Q: What does r2SCAN meta-GGA give for La2PdCuAs2O2 [P-4m2]?
A: The shortest La–O distance is 2.40 Å, the shortest Cu–As distance is 2.46 Å and the shortest Pd–As distance is 2.46 Å.

Q: What does r2SCAN meta-GGA give for tricopper silicide [Pmmm]?
A: The reflectance at 450 nm is 61 %, the reflectance at 550 nm is 65 %, the reflectance at 633 nm is 67 % and the reflectance at 650 nm is 68 %.

Task: estimate the r2SCAN meta-GGA result for the monoclinic terbium orthoniobate (11-1) surface (O-terminated, with Tb beneath, from the bulk band edges) (remark: 4f levels left out).
Answer: surface electron affinity (EA) 1.7 eV

Task: estimate the r²SCAN and r²SCAN+rVV10 result for Zn2TeSe [P-4m2].
Answer: ε(0) 10

Task: estimate the r²SCAN+U result for RaCuFeCmO5 [P4mm].
Answer: E_hull 0.0 meV atom⁻¹, ρ 9.11 g/cm³, total magnetization 0.00 μB per formula unit and E_form (SOC) -2.339 eV per atom

Q: What does r2SCAN meta-GGA give for YOsB2 [Pnma]?
A: The principal EFG component Vzz at the Y site is 3.17 ×10²¹ V/m², the electric field gradient asymmetry η at the yttrium nucleus is 0.10, the electric field gradient asymmetry η at the boron nucleus is 0.88, the magnitude of e²qQ/h at the B site is 0.343 MHz and the highest pure quadrupole resonance frequency of boron is 0.192 MHz.

Q: What does DFT-LDA give for Hg7S4Se3 [R3m]?
A: The ΔHf is -0.2 eV per atom.

Q: What does r2SCAN meta-GGA give for the Ca5MgZn2 (110) surface [I4/mcm] (terminated by 2 Ca, with Ca2Mg2 beneath)?
A: The E_vac − EF is 3.1 eV.

Q: What does r2SCAN meta-GGA give for Sn7Ge2Si5 [R3m]?
A: The density of states within about 0.4 eV of the Fermi energy is 0.086 states/eV per atom.

Q: What does r²SCAN with HSE06 band edges give for Zn(W) in wolframite-type zinc tungsten oxide?
A: The no. of unpaired e⁻ (charge +3) is 1, the no. of unpaired e⁻ (charge +1) is 1, the no. of unpaired e⁻ (charge -1) is 1 and the no. of unpaired e⁻ (charge -2) is 2.

Q: What does r²SCAN+U+rVV10 give for CsV(C2O4)2·6H2O [C2/m]?
A: The E_hull is 26 meV atom⁻¹ and the ρ is 2.36 g/cm³.

Q: What does EAM (force field) give for AgAl7 [P4/mmm]?
A: The bulk elastic modulus is 87 GPa.